Computed values

Task: estimate the r2SCAN+rVV10 result for LaMgInBi3 (P21/m).
Answer: imaginary dielectric function ε2 (interband only) at 3 eV 19 and imaginary dielectric function ε2 (interband only) at 5 eV 6.9

Q: What does r²SCAN give for Cu4Au2Ga (Cmmm)?
A: The imaginary dielectric function ε2 (interband only) at 0.5 eV is 87, the imaginary dielectric function ε2 (interband only) at 0.75 eV is 55, the imaginary dielectric function ε2 (interband only) at 1 eV is 48, the imaginary dielectric function ε2 (interband only) at 1.25 eV is 32, the imaginary dielectric function ε2 (interband only) at 1.5 eV is 19 and the imaginary dielectric function ε2 (interband only) at 2 eV is 12.

Q: What does r²SCAN give for VCoRhGe (I-4m2)?
A: The imaginary dielectric function ε2 (interband only) at 0.5 eV is 60, the imaginary dielectric function ε2 (interband only) at 0.75 eV is 49, the imaginary dielectric function ε2 (interband only) at 1 eV is 35, the imaginary dielectric function ε2 (interband only) at 1.25 eV is 29, the imaginary dielectric function ε2 (interband only) at 1.5 eV is 26 and the imaginary dielectric function ε2 (interband only) at 2 eV is 32.

Task: estimate the r²SCAN result for Tb5Ge3B (P63/mcm).
Answer: imaginary dielectric function ε2 (interband only) at 3 eV 12 and imaginary dielectric function ε2 (interband only) at 5 eV 10

Q: What does r²SCAN give for MgRh3Ge7 (R-3c)?
A: The imaginary dielectric function ε2 (interband only) at 3 eV is 21 and the imaginary dielectric function ε2 (interband only) at 5 eV is 13.

Task: estimate the r²SCAN result for Ba2Ga3Al5 (P-4m2).
Answer: imaginary dielectric function ε2 (interband only) at 3 eV 17 and imaginary dielectric function ε2 (interband only) at 5 eV 4.4

Task: estimate the r²SCAN result for YNiBi2 (P4/nmm).
Answer: imaginary dielectric function ε2 (interband only) at 3 eV 10 and imaginary dielectric function ε2 (interband only) at 5 eV 9.5

Q: What does r²SCAN give for Y4Ru3Pd (P4/mmm)?
A: The imaginary dielectric function ε2 (interband only) at 3 eV is 9.9 and the imaginary dielectric function ε2 (interband only) at 5 eV is 9.4.

Q: What does r²SCAN give for SrPd3 (R-3m)?
A: The imaginary dielectric function ε2 (interband only) at 0.5 eV is 47, the imaginary dielectric function ε2 (interband only) at 0.75 eV is 34, the imaginary dielectric function ε2 (interband only) at 1 eV is 41, the imaginary dielectric function ε2 (interband only) at 1.25 eV is 32, the imaginary dielectric function ε2 (interband only) at 1.5 eV is 25 and the imaginary dielectric function ε2 (interband only) at 2 eV is 19.

Task: estimate the r²SCAN result for RuRhGaSn (F-43m).
Answer: imaginary dielectric function ε2 (interband only) at 0.5 eV 38, imaginary dielectric function ε2 (interband only) at 0.75 eV 29, imaginary dielectric function ε2 (interband only) at 1 eV 25, imaginary dielectric function ε2 (interband only) at 1.25 eV 23, imaginary dielectric function ε2 (interband only) at 1.5 eV 20 and imaginary dielectric function ε2 (interband only) at 2 eV 20

Q: What does r²SCAN give for Mg6Sn5Bi (Immm)?
A: The imaginary dielectric function ε2 (interband only) at 3 eV is 14 and the imaginary dielectric function ε2 (interband only) at 5 eV is 2.7.

Task: estimate the r²SCAN result for La5Pb3P (P63/mcm).
Answer: imaginary dielectric function ε2 (interband only) at 0.5 eV 25, imaginary dielectric function ε2 (interband only) at 0.75 eV 28, imaginary dielectric function ε2 (interband only) at 1 eV 28, imaginary dielectric function ε2 (interband only) at 1.25 eV 16, imaginary dielectric function ε2 (interband only) at 1.5 eV 14 and imaginary dielectric function ε2 (interband only) at 2 eV 17